First-principles data

With DFT-r2SCAN, we obtain for Ac2AgIrO8 [P-1] a Drude plasma energy ħΩ_p of 0.26 eV, a square root of the mean-square Fermi velocity of 0.88 ×10⁵ m/s, a ρ0λ product of 740 ×10⁻¹⁶ Ω m², a ħω_p,min of 0.16 eV, a highest plasma frequency ωp in any direction of 0.34 eV and a figure of merit ρλ along the optimal transport axis of 412 ×10⁻¹⁶ Ω m².

Calculations on Hf₃ZnAl₂ [P4/mmm, no. 123] with DFT-r2SCAN yield a Drude plasma energy ħΩ_p of 4.80 eV, a square root of the mean-square Fermi velocity of 4.38 ×10⁵ m/s, a ρ0λ product of 10.3 ×10⁻¹⁶ Ω m², a ħω_p,min of 3.59 eV, a highest plasma frequency ωp in any direction of 5.30 eV and a figure of merit ρλ along the optimal transport axis of 8.48 ×10⁻¹⁶ Ω m².

Calculations on RuO3 [P6322] with DFT-r2SCAN yield a Drude plasma energy ħΩ_p of 2.43 eV, a square root of the mean-square Fermi velocity of 2.75 ×10⁵ m/s, a ρ0λ product of 24.3 ×10⁻¹⁶ Ω m², a ħω_p,min of 1.96 eV, a highest plasma frequency ωp in any direction of 3.17 eV and a figure of merit ρλ along the optimal transport axis of 15.2 ×10⁻¹⁶ Ω m².

Calculations on Ti₂Sb [I4/mmm, no. 139] with DFT-r2SCAN yield a Drude plasma energy ħΩ_p of 2.01 eV, a square root of the mean-square Fermi velocity of 1.96 ×10⁵ m/s, a ρ0λ product of 26.9 ×10⁻¹⁶ Ω m², a ħω_p,min of 1.47 eV, a highest plasma frequency ωp in any direction of 2.23 eV and a figure of merit ρλ along the optimal transport axis of 22.7 ×10⁻¹⁶ Ω m².

Calculations on CaCu₅In₂ [Immm, no. 71] with DFT-r2SCAN yield a Drude plasma energy ħΩ_p of 6.08 eV, a square root of the mean-square Fermi velocity of 8.59 ×10⁵ m/s, a ρ0λ product of 11.8 ×10⁻¹⁶ Ω m², a ħω_p,min of 5.92 eV, a highest plasma frequency ωp in any direction of 6.38 eV and a figure of merit ρλ along the optimal transport axis of 10.7 ×10⁻¹⁶ Ω m².

With DFT-r2SCAN, we obtain for Zr₅CAs₃ [P6₃/mcm, no. 193] a Drude plasma energy ħΩ_p of 2.49 eV, a square root of the mean-square Fermi velocity of 2.62 ×10⁵ m/s, a ρ0λ product of 24.6 ×10⁻¹⁶ Ω m², a ħω_p,min of 2.02 eV, a highest plasma frequency ωp in any direction of 3.24 eV and a figure of merit ρλ along the optimal transport axis of 16.6 ×10⁻¹⁶ Ω m².

Calculations on Mg8Rh2Ga [C2/m] with DFT-r2SCAN yield a Drude plasma energy ħΩ_p of 3.89 eV, a square root of the mean-square Fermi velocity of 5.80 ×10⁵ m/s, a ρ0λ product of 20.4 ×10⁻¹⁶ Ω m², a ħω_p,min of 3.50 eV, a highest plasma frequency ωp in any direction of 4.14 eV and a figure of merit ρλ along the optimal transport axis of 18.5 ×10⁻¹⁶ Ω m².

With r2SCAN+rVV10, we obtain for Sr3ZnO [Pm-3m] a Drude plasma energy ħΩ_p of 2.83 eV, a square root of the mean-square Fermi velocity of 3.27 ×10⁵ m/s and a ρ0λ product of 23.9 ×10⁻¹⁶ Ω m².

Calculations on La₂Ag₂Sn [Immm, no. 71] with DFT-r2SCAN yield a Drude plasma energy ħΩ_p of 3.13 eV, a square root of the mean-square Fermi velocity of 3.61 ×10⁵ m/s, a ρ0λ product of 19.5 ×10⁻¹⁶ Ω m², a ħω_p,min of 2.70 eV, a highest plasma frequency ωp in any direction of 3.34 eV and a figure of merit ρλ along the optimal transport axis of 16.6 ×10⁻¹⁶ Ω m².

With DFT-r2SCAN, we obtain for EuPdIn₂ [Cmcm, no. 63] a Drude plasma energy ħΩ_p of 3.98 eV, a square root of the mean-square Fermi velocity of 5.03 ×10⁵ m/s, a ρ0λ product of 17.2 ×10⁻¹⁶ Ω m², a ħω_p,min of 3.80 eV, a highest plasma frequency ωp in any direction of 4.29 eV and a figure of merit ρλ along the optimal transport axis of 15.4 ×10⁻¹⁶ Ω m².

With DFT-r2SCAN, we obtain for Y₃HfCo₈ [R3m, no. 160] a Drude plasma energy ħΩ_p of 2.72 eV, a square root of the mean-square Fermi velocity of 2.40 ×10⁵ m/s, a ρ0λ product of 18.8 ×10⁻¹⁶ Ω m², a ħω_p,min of 2.59 eV, a highest plasma frequency ωp in any direction of 2.78 eV and a figure of merit ρλ along the optimal transport axis of 17.9 ×10⁻¹⁶ Ω m².

Calculations on Sr₂Pd₃ [Cmce, no. 64] with DFT-r2SCAN yield a Drude plasma energy ħΩ_p of 2.95 eV, a square root of the mean-square Fermi velocity of 6.04 ×10⁵ m/s, a ρ0λ product of 35.2 ×10⁻¹⁶ Ω m², a ħω_p,min of 2.59 eV, a highest plasma frequency ωp in any direction of 3.31 eV and a figure of merit ρλ along the optimal transport axis of 29.1 ×10⁻¹⁶ Ω m².

With DFT-r2SCAN, we obtain for Fe₂CoRh₆ [Fmmm, no. 69] a Drude plasma energy ħΩ_p of 4.35 eV, a square root of the mean-square Fermi velocity of 2.89 ×10⁵ m/s, a ρ0λ product of 8.64 ×10⁻¹⁶ Ω m², a ħω_p,min of 2.82 eV, a highest plasma frequency ωp in any direction of 5.18 eV and a figure of merit ρλ along the optimal transport axis of 6.42 ×10⁻¹⁶ Ω m².

Calculations on LaPt4Cu [P-6m2] with DFT-r2SCAN yield a Drude plasma energy ħΩ_p of 3.27 eV, a square root of the mean-square Fermi velocity of 2.84 ×10⁵ m/s, a ρ0λ product of 15.7 ×10⁻¹⁶ Ω m², a ħω_p,min of 2.95 eV, a highest plasma frequency ωp in any direction of 3.83 eV and a figure of merit ρλ along the optimal transport axis of 10.9 ×10⁻¹⁶ Ω m².

Calculations on Ti₁₀Ga₃Sb₃ [P-62m, no. 189] with DFT-r2SCAN yield a Drude plasma energy ħΩ_p of 2.11 eV, a square root of the mean-square Fermi velocity of 2.27 ×10⁵ m/s, a ρ0λ product of 26.2 ×10⁻¹⁶ Ω m², a ħω_p,min of 1.83 eV, a highest plasma frequency ωp in any direction of 2.60 eV and a figure of merit ρλ along the optimal transport axis of 18.8 ×10⁻¹⁶ Ω m².

Calculations on Hf₃Mn₂Fe [P4/mmm, no. 123] with DFT-r2SCAN yield a Drude plasma energy ħΩ_p of 3.43 eV, a square root of the mean-square Fermi velocity of 3.17 ×10⁵ m/s, a ρ0λ product of 13.8 ×10⁻¹⁶ Ω m², a ħω_p,min of 1.66 eV, a highest plasma frequency ωp in any direction of 4.04 eV and a figure of merit ρλ along the optimal transport axis of 10.0 ×10⁻¹⁶ Ω m².

With DFT-r2SCAN, we obtain for SrRh₂Cu₃ [Cmcm, no. 63] a Drude plasma energy ħΩ_p of 3.02 eV, a square root of the mean-square Fermi velocity of 3.55 ×10⁵ m/s, a ρ0λ product of 21.8 ×10⁻¹⁶ Ω m², a ħω_p,min of 1.17 eV, a highest plasma frequency ωp in any direction of 4.44 eV and a figure of merit ρλ along the optimal transport axis of 11.3 ×10⁻¹⁶ Ω m².

Calculations on Fe4Pd5Pt2 [C2/m] with DFT-r2SCAN yield a Drude plasma energy ħΩ_p of 4.74 eV, a square root of the mean-square Fermi velocity of 4.51 ×10⁵ m/s, a ρ0λ product of 12.7 ×10⁻¹⁶ Ω m², a ħω_p,min of 4.45 eV, a highest plasma frequency ωp in any direction of 4.96 eV and a figure of merit ρλ along the optimal transport axis of 11.3 ×10⁻¹⁶ Ω m².

With DFT-r2SCAN, we obtain for Re₂Al [I4/mmm, no. 139] a Drude plasma energy ħΩ_p of 4.86 eV, a square root of the mean-square Fermi velocity of 5.27 ×10⁵ m/s, a ρ0λ product of 12.0 ×10⁻¹⁶ Ω m², a ħω_p,min of 4.37 eV, a highest plasma frequency ωp in any direction of 5.09 eV and a figure of merit ρλ along the optimal transport axis of 11.3 ×10⁻¹⁶ Ω m².

Calculations on La₈Bi₃Sb₃ [C2, no. 5] with r2SCAN+rVV10 yield a Drude plasma energy ħΩ_p of 1.59 eV, a square root of the mean-square Fermi velocity of 1.73 ×10⁵ m/s, a ρ0λ product of 37.4 ×10⁻¹⁶ Ω m², a ħω_p,min of 1.52 eV, a highest plasma frequency ωp in any direction of 1.70 eV and a figure of merit ρλ along the optimal transport axis of 32.5 ×10⁻¹⁶ Ω m².

Calculations on Ti4GaN2 [Cmcm] with DFT-r2SCAN yield a Drude plasma energy ħΩ_p of 3.05 eV, a square root of the mean-square Fermi velocity of 3.14 ×10⁵ m/s, a ρ0λ product of 17.9 ×10⁻¹⁶ Ω m², a ħω_p,min of 1.95 eV, a highest plasma frequency ωp in any direction of 4.28 eV and a figure of merit ρλ along the optimal transport axis of 9.53 ×10⁻¹⁶ Ω m².

Calculations on Sr₃Pt₃Al [Cmcm, no. 63] with DFT-r2SCAN yield a Drude plasma energy ħΩ_p of 2.92 eV, a square root of the mean-square Fermi velocity of 4.24 ×10⁵ m/s, a ρ0λ product of 26.7 ×10⁻¹⁶ Ω m², a ħω_p,min of 2.01 eV, a highest plasma frequency ωp in any direction of 3.61 eV and a figure of merit ρλ along the optimal transport axis of 20.1 ×10⁻¹⁶ Ω m².

With DFT-r2SCAN, we obtain for CaLa₃Si₈ [P-4m2, no. 115] a Drude plasma energy ħΩ_p of 4.01 eV, a square root of the mean-square Fermi velocity of 5.84 ×10⁵ m/s, a ρ0λ product of 19.7 ×10⁻¹⁶ Ω m², a ħω_p,min of 3.07 eV, a highest plasma frequency ωp in any direction of 4.40 eV and a figure of merit ρλ along the optimal transport axis of 17.1 ×10⁻¹⁶ Ω m².

Calculations on Ba4NiAu [C2/c] with DFT-r2SCAN yield a Drude plasma energy ħΩ_p of 1.84 eV, a square root of the mean-square Fermi velocity of 2.49 ×10⁵ m/s, a ρ0λ product of 38.8 ×10⁻¹⁶ Ω m², a ħω_p,min of 1.50 eV, a highest plasma frequency ωp in any direction of 2.26 eV and a figure of merit ρλ along the optimal transport axis of 26.2 ×10⁻¹⁶ Ω m².